First-principles data

At the r2SCAN meta-GGA level, cubic Sr2GaTiO6 (Fm-3m) shows a local magnetic moment on Ti of -0.04 μB and a local magnetic moment on O of 0.17 μB.
According to r2SCAN meta-GGA, hexagonal MnFe6Ge6 (P6/mmm) has a local magnetic moment on Mn of 3.96 μB and a local magnetic moment on Fe of 2.38 μB.
At the r2SCAN meta-GGA level, rhombohedral Mn2InCr3Se8 (R-3m) shows a local magnetic moment on Mn of 4.25 μB, a local magnetic moment on In of 0.06 μB and a local magnetic moment on Cr of 3.05 μB.
At the r2SCAN meta-GGA level, tetragonal RhPt8 (I4/mmm) shows a local magnetic moment on Rh of 1.25 μB.